* KSnS$_{3}$ in P-1: HSE06 hybrid DFT theoretical bandgap energy 2.30 eV